First-principles data

Task: estimate the DFT (PBEsol) result for TaAg₆Sb (P4/mmm).
Answer: cell volume 142.4 Å³, number of formula units Z 1 and volume per atom 17.80 Å³

Q: What does PET-OMat-S (machine-learned potential) give for PdNiGe2 (Pmc21)?
A: The cell volume (Z = 2) is 120.9 Å³ and the volume per atom is 15.11 Å³.

Task: estimate the DFT (PBE) result for HfAu2 (I4/mmm).
Answer: cell volume 111.8 Å³, number of atoms in the cell 6 and volume per atom 18.64 Å³

Task: estimate the DFT-LDA result for Mg₅ZnSe₆ (R3).
Answer: cell volume (hexagonal axes, Z = 3) 892.2 Å³ and volume per atom 24.78 Å³

Task: estimate the HSE06+D3(BJ) result for C6N6O3 (P63/m).
Answer: cell volume 404.9 Å³, number of atoms in the cell 30 and volume per atom 13.50 Å³

Q: What does DFT (PBE) give for TiMoS₅ (Pm)?
A: The cell volume is 162.1 Å³ and the number of atoms in the cell is 7.

Task: estimate the r2SCAN meta-GGA result for PbTi₇Sn₈F₄₈ (Fm3̄m).
Answer: cell volume (Z = 4) 5005 Å³

Task: estimate the DFT (PBEsol) result for CdSi₄ (Fmmm).
Answer: cell volume (20 atoms) 370.8 Å³ and volume per atom 18.54 Å³